Computed values

[r2SCAN+U] Sr4Ti3NbO12 [Im-3m]: 11 component of the elastic stiffness tensor in Voigt notation = 355 GPa, 12 component of the elastic stiffness tensor in Voigt notation = 103 GPa, 44 component of the elastic stiffness tensor in Voigt notation = 107 GPa
[r2SCAN+rVV10] CH3NH3AsO2·H2O [#4]: 11 component of the elastic stiffness tensor in Voigt notation = 25.8 GPa, 12 component of the elastic stiffness tensor in Voigt notation = 19.2 GPa, 13 component of the elastic stiffness tensor in Voigt notation = 17.2 GPa, 22 component of the elastic stiffness tensor in Voigt notation = 57.0 GPa, 23 component of the elastic stiffness tensor in Voigt notation = 16.4 GPa, 33 component of the elastic stiffness tensor in Voigt notation = 28.8 GPa
[r2SCAN+rVV10] C10H8CdClN3S [#2]: 11 component of the elastic stiffness tensor in Voigt notation = 23.2 GPa, 12 component of the elastic stiffness tensor in Voigt notation = 12.9 GPa, 13 component of the elastic stiffness tensor in Voigt notation = 11.6 GPa, 22 component of the elastic stiffness tensor in Voigt notation = 21.8 GPa, 23 component of the elastic stiffness tensor in Voigt notation = 16.5 GPa, 33 component of the elastic stiffness tensor in Voigt notation = 39.3 GPa
[r2SCAN meta-GGA] Ca3Ta2O8 [#88]: 11 component of the elastic stiffness tensor in Voigt notation = 203 GPa, 12 component of the elastic stiffness tensor in Voigt notation = 89.1 GPa, 13 component of the elastic stiffness tensor in Voigt notation = 97.0 GPa, 33 component of the elastic stiffness tensor in Voigt notation = 199 GPa, 44 component of the elastic stiffness tensor in Voigt notation = 70.0 GPa, 66 component of the elastic stiffness tensor in Voigt notation = 65.7 GPa